Calculated properties

CsAcMnSe3 (space group Cmcm) by r2SCAN+rVV10 => a-axis hole effective mass 1.7 m_e, hole eff. mass (c direction) 3.5 m_e, b-axis hole effective mass 6.0 m_e
Li4Sc3NpSe8 (space group R-3m) by r²SCAN => ab-plane hole mass 0.67 m_e, hole eff. mass (c direction) 12 m_e
CrInMnS4 (space group Imma, #74) by r²SCAN => a-axis hole effective mass 0.39 m_e, b-axis hole effective mass 2.4 m_e, hole eff. mass (c direction) 3.2 m_e
RuYO3 (space group Pnma, #62) by r²SCAN => a-axis hole effective mass 1.3 m_e, hole eff. mass (c direction) 1.8 m_e, b-axis hole effective mass 31 m_e